Sc3RuIn3Sn2 (P-62m), 119Sn Mössbauer spectrum by r²SCAN → isomer shift (IS) at the Sn site relative to CaSnO3 or SnO2 1.77 mm/s, electric quadrupole splitting at the tin nucleus 0.74 mm/s, Sn-site V_zz -8.98 ×10²¹ V/m², quadrupole asymmetry parameter for tin 0.00
hexagonal PtSn2Y6 (#189), Mössbauer hyperfine parameters of 119Sn by r²SCAN → isomer shift (IS) at the Sn site relative to CaSnO3 or SnO2 1.78 mm/s, electric quadrupole splitting at the tin nucleus -0.59 mm/s, Sn-site V_zz 7.10 ×10²¹ V/m², quadrupole asymmetry parameter for tin 0.00
tetragonal In4MgSn4 (#139), Mössbauer hyperfine parameters of 119Sn by r²SCAN → isomer shift (IS) at the Sn site relative to CaSnO3 or SnO2 2.79 mm/s, electric quadrupole splitting at the tin nucleus 0.39 mm/s, Sn-site V_zz -4.66 ×10²¹ V/m², quadrupole asymmetry parameter for tin 0.14
Ho3Rh9Sn3Si2 (P-62m), 119Sn Mössbauer spectrum by r²SCAN → isomer shift (IS) at the Sn site relative to CaSnO3 or SnO2 1.43 mm/s, electric quadrupole splitting at the tin nucleus -0.35 mm/s, Sn-site V_zz 4.04 ×10²¹ V/m², quadrupole asymmetry parameter for tin 0.54
orthorhombic Ga7In2Sn (#65), Mössbauer hyperfine parameters of 119Sn by r²SCAN → isomer shift (IS) at the Sn site relative to CaSnO3 or SnO2 2.55 mm/s, electric quadrupole splitting at the tin nucleus -0.60 mm/s, Sn-site V_zz 7.03 ×10²¹ V/m², quadrupole asymmetry parameter for tin 0.39
tetragonal CuSnV2 (#123), Mössbauer hyperfine parameters of 119Sn by r²SCAN → isomer shift (IS) at the Sn site relative to CaSnO3 or SnO2 1.49 mm/s, electric quadrupole splitting at the tin nucleus 0.92 mm/s, Sn-site V_zz -11.0 ×10²¹ V/m², quadrupole asymmetry parameter for tin 0.00
hexagonal AuSn3Y5 (#193), Mössbauer hyperfine parameters of 119Sn by r²SCAN → isomer shift (IS) at the Sn site relative to CaSnO3 or SnO2 1.80 mm/s, electric quadrupole splitting at the tin nucleus -0.84 mm/s, Sn-site V_zz 10.1 ×10²¹ V/m²
tetragonal BaGaPd2Sn (#129), Mössbauer hyperfine parameters of 119Sn by r²SCAN → isomer shift (IS) at the Sn site relative to CaSnO3 or SnO2 2.03 mm/s, electric quadrupole splitting at the tin nucleus 1.10 mm/s, Sn-site V_zz -13.3 ×10²¹ V/m², quadrupole asymmetry parameter for tin 0.00
tetragonal AuPdPtSn (#119), Mössbauer hyperfine parameters of 119Sn by r²SCAN → isomer shift (IS) at the Sn site relative to CaSnO3 or SnO2 1.43 mm/s, electric quadrupole splitting at the tin nucleus 0.49 mm/s, Sn-site V_zz -5.93 ×10²¹ V/m², quadrupole asymmetry parameter for tin 0.00
rhombohedral Mg3Rh2Sn2 (#166), Mössbauer hyperfine parameters of 119Sn by r²SCAN → isomer shift (IS) at the Sn site relative to CaSnO3 or SnO2 1.65 mm/s, electric quadrupole splitting at the tin nucleus -1.69 mm/s, Sn-site V_zz 20.4 ×10²¹ V/m², quadrupole asymmetry parameter for tin 0.00
orthorhombic GaSb3SnZn (#44), Mössbauer hyperfine parameters of 119Sn by r2SCAN+rVV10 → isomer shift (IS) at the Sn site relative to CaSnO3 or SnO2 1.99 mm/s, electric quadrupole splitting at the tin nucleus -0.41 mm/s, Sn-site V_zz 4.67 ×10²¹ V/m², quadrupole asymmetry parameter for tin 0.54
Pd6AlSn (P4/mmm), 119Sn Mössbauer spectrum by r²SCAN → isomer shift (IS) at the Sn site relative to CaSnO3 or SnO2 1.73 mm/s, electric quadrupole splitting at the tin nucleus -0.14 mm/s, Sn-site V_zz 1.68 ×10²¹ V/m², quadrupole asymmetry parameter for tin 0.00
hexagonal S6SnV3 (#182), Mössbauer hyperfine parameters of 119Sn by r²SCAN → isomer shift (IS) at the Sn site relative to CaSnO3 or SnO2 3.74 mm/s, electric quadrupole splitting at the tin nucleus 0.19 mm/s, Sn-site V_zz -2.30 ×10²¹ V/m², quadrupole asymmetry parameter for tin 0.09
Ti6RuSn2 (P-62m), 119Sn Mössbauer spectrum by r²SCAN → isomer shift (IS) at the Sn site relative to CaSnO3 or SnO2 1.72 mm/s, electric quadrupole splitting at the tin nucleus -1.59 mm/s, Sn-site V_zz 19.1 ×10²¹ V/m², quadrupole asymmetry parameter for tin 0.00
hexagonal Ba2SiSnZn2 (#187), Mössbauer hyperfine parameters of 119Sn by r²SCAN → isomer shift (IS) at the Sn site relative to CaSnO3 or SnO2 1.81 mm/s, electric quadrupole splitting at the tin nucleus 0.33 mm/s, Sn-site V_zz -3.93 ×10²¹ V/m², quadrupole asymmetry parameter for tin 0.00
orthorhombic Pd3SnSr3 (#63), Mössbauer hyperfine parameters of 119Sn by r²SCAN → isomer shift (IS) at the Sn site relative to CaSnO3 or SnO2 1.80 mm/s, electric quadrupole splitting at the tin nucleus 0.29 mm/s, Sn-site V_zz -3.48 ×10²¹ V/m², quadrupole asymmetry parameter for tin 0.08
rhombohedral NiRu2Sc4Sn (#166), Mössbauer hyperfine parameters of 119Sn by r²SCAN → isomer shift (IS) at the Sn site relative to CaSnO3 or SnO2 1.71 mm/s, electric quadrupole splitting at the tin nucleus 0.01 mm/s, Sn-site V_zz -0.095 ×10²¹ V/m², quadrupole asymmetry parameter for tin 0.00